According to r2SCAN, Na2Sc2Bi2O (space group No. 139) has an energy above the convex hull of 24 meV atom⁻¹, an E_coh per atom of 3.93 eV per atom, a DOS at the Fermi level of 0.05 per eV per atom, a γ_bare of 0.84 mJ/(mol K²), a density of 5.78 g/cm^3 and a formation enthalpy with spin-orbit coupling of -1.400 eV per atom.

At the r2SCAN level, Nb3MoMn8 (space group No. 1) shows an E_coh per atom of 4.23 eV per atom, a DOS at the Fermi level of 0.77 per eV per atom, a γ_bare of 21.8 mJ/(mol K²) and a density of 7.84 g/cm^3.

At the r2SCAN level, Ba2RhPtZn6 (space group No. 225) shows an energy above the convex hull of 11 meV atom⁻¹, an E_coh per atom of 2.86 eV per atom, a DOS at the Fermi level of 0.22 per eV per atom, a γ_bare of 5.3 mJ/(mol K²), a density of 6.92 g/cm^3 and a formation enthalpy with spin-orbit coupling of -0.451 eV per atom.

As measured, Nb2C (orthorhombic) has a Sommerfeld coefficient of 0.84 mJ/(mol K²) (low-temperature specific heat). According to PBEsol+DMFT, Nb2C (space group No. 58) has a Sommerfeld coefficient γ of 3.453 mJ/(mol K²).

According to r2SCAN, Hf4BCS2 (space group No. 10) has an energy above the convex hull of 58 meV atom⁻¹, an E_coh per atom of 7.00 eV per atom, a DOS at the Fermi level of 0.28 per eV per atom, a γ_bare of 5.36 mJ/(mol K²), a density of 10.76 g/cm^3 and a formation enthalpy with spin-orbit coupling of -1.352 eV per atom.

According to r²SCAN, harmonic, Nb3Rh (space group No. 223) has a band-edge frequency ratio f_upper/f_lower of the first phononic bandgap calculated with r2SCAN (1 if no gap exists) of 1, a zero-point energy (ZPE) calculated with r2SCAN of 30.6 meV atom⁻¹ and a lattice vibrational entropy (r2SCAN, T = 298 K) of 130.8 J/(mol K).

According to r2SCAN, CaSnIrO6 (space group P-31c) has a phonon contribution to the entropy (T = 50 K) of 13.5 J/(mol K), a phonon contribution to the entropy (T = 100 K) of 44.1 J/(mol K), a phonon contribution to the entropy (T = 200 K) of 112.5 J/(mol K), a phonon contribution to the entropy (T = 298 K) of 173.7 J/(mol K), a phonon contribution to the entropy (T = 600 K) of 306.9 J/(mol K) and a phonon contribution to the entropy (T = 1000 K) of 415.8 J/(mol K).

At the PET-OMat, harmonic, on a structure that the potential relaxed and DFT didn't level, Y2ZnRuO6 (space group P21/m) shows an upper edge divided by lower edge of the lowest-frequency gap in the phonon spectrum computed with a machine-learning force field (1 without a gap) of 1, a ZPE (MLIP) of 59.5 meV atom⁻¹ and a S_vib (298 K, MLIP) of 203 J/(mol K).

According to PBEsol+DMFT, CaPdCuGa2 (space group No. 119) (under 10 GPa pressure) has a Sommerfeld coefficient γ of 5.610 mJ/(mol K²).

At the r²SCAN, harmonic level, Li5Sr2Mg2O2F9 (space group No. 99) shows a band-edge frequency ratio f_upper/f_lower of the first phononic bandgap calculated with r2SCAN (1 if no gap exists) of 1, a zero-point energy (ZPE) calculated with r2SCAN of 56.9 meV atom⁻¹, a lattice vibrational entropy (r2SCAN, T = 298 K) of 404 J/(mol K) and a harmonic ρc_v(298 K) from r2SCAN of 3.15 MJ/(m³·K).

At the r²SCAN, harmonic, at constant volume level, Li13Cr3Mn2Si10HF10 (space group No. 99) shows a constant-volume heat capacity at 298 K (r2SCAN, harmonic approximation) of 784 J/(mol K).

At the PBEsol+DMFT level, Heusler TaCo2Al ((110) plane strained biaxially by -2%) shows a Sommerfeld coefficient γ of 19.272 mJ/(mol K²).